Calculated properties

Q: What does DFT (r2SCAN) give for orthorhombic Sr$_{2}$CuSn$_{6}$ [Amm2]?
A: The ħω_p is 4.53 eV, the Fermi-surface rms average of v$_{F}$ is 7.95 ×10⁵ m/s, the ρλ is 20.8 ×10⁻¹⁶ Ω m², the min. plasma freq. is 1.51 eV, the maximum plasma energy ħω_p is 5.65 eV and the ρλ along the most favorable axis is 13.4 ×10⁻¹⁶ Ω m².

Task: estimate the DFT (r2SCAN) result for monoclinic Ag$_{2}$Au$_{2}$Zn$_{7}$ [C2/m].
Answer: ħω_p 7.74 eV, Fermi-surface rms average of v$_{F}$ 12.5 ×10⁵ m/s, ρλ 10.7 ×10⁻¹⁶ Ω m², min. plasma freq. 7.18 eV, maximum plasma energy ħω_p 8.09 eV and ρλ along the most favorable axis 10.0 ×10⁻¹⁶ Ω m²